Calculated properties

PBEsol run on BaSb [P-6m2] (remark: doubtful: the gap is so narrow that the bands may be crossed or inverted) finished: theoretical minimum direct energy gap = 0.815 eV
HSE06 + SOC run on CuAu-ordered In0.5Al0.5As [P-4m2, no. 115], positive charge carriers (holes) finished: (PF/τ)_max (300 K) = 7.2 ×10¹⁰ W/(m K² s), (PF/τ)_max (600 K) = 27 ×10¹⁰ W/(m K² s), (PF/τ)_max (900 K) = 56 ×10¹⁰ W/(m K² s)
r²SCAN run on ZrSb4O12 [I4/mmm] finished: E_hull = 74 meV atom⁻¹, cohesive energy of the solid = 4.69 eV/atom, ρ = 5.86 g/cc, ΔE_f with SOC = -1.742 eV/atom
r²SCAN run on Ba2Cu2HfS5 (barium copper hafnium sulfide) [C2/m, no. 12] finished: largest ω_LO among the polar modes = 337 cm^-1